Calculated properties

compound & space group & functional & result \\
\hline
tetragonal MnNiAl2 & No. 123 & DFT (r2SCAN) & field gradient Vzz (Mn) -1.01 ×10²¹ V/m²; field gradient's asymmetry (Mn) 0.00; quadrupole coupling size (Mn) 8.08 MHz; highest NQR line (Mn) 2.42 MHz; field gradient Vzz (Ni) 1.04 ×10²¹ V/m²; field gradient's asymmetry (Ni) 0.00 \\
tetragonal CaMg4Ga2 & No. 136 & DFT (r2SCAN) & mean Bader basin volume (Ca) 16.4 Å³; mean Bader basin volume (Mg) 10.4 Å³; mean Bader basin volume (Ga) 49.9 Å³ \\